Simulation summary

Within r²SCAN, EuSi2F in R-3m, rhombohedral (remark: the magnetic order is undecided) is found to have a maximum local magnetic moment of 6.68 μB, a spontaneous magnetization of 1.04 T, a magnitude of the spin polarization at the Fermi level of 63 % and an energy of the lowest non-ferromagnetic order relative to the ferromagnetic state of 2 meV per magnetic atom.
Zr2TiSb3 in R-3m, rhombohedral was studied in r2SCAN+rVV10, where its total magnetic moment per atom equals 0.00 μB per atom.
elemental barium in I4/mmm, tetragonal was studied in GGA-PBEsol, where its density ρ equals 3.919 g cm⁻³, its average nearest-neighbor distance equals 4.228 Å, its lattice parameter along the a axis equals 4.877 Å, its c-axis length equals 4.892 Å and its shortest distance between barium and a neighbouring atom equals 4.228 Å. In the lab, Ba (Im-3m) shows a density of 3.6 g/cm³ (298 K, from structural data).
MnCoRhIr in P4/mmm, tetragonal was studied in r²SCAN, where its calculated band gap Eg equals 0.00 eV.